At the r2SCAN level, ThCuSi in P$\bar{6}$m2, #187 shows a magnetic moment of 0.19 Bohr magnetons per atom. At the PBEsol level, Co$_2$NiAg$_3$ in P3m1, #156 (under biaxial strain of +2% in the (0001) plane, other dimensions fixed) shows a magnetic moment of 0.69 Bohr magnetons per atom.